Calculations on Cs₃TlAu₆S₅ (No. 157) with r2SCAN+rVV10 shifted to the HSE06 gap yield a refractive index at long wavelengths of 2.27, an electronic permittivity of 5.15, a refractive index at 589 nm of 2.41, a birefringence at long wavelengths of 0.186, a birefringence at 589 nm of 0.230 and a Abbe number of 12.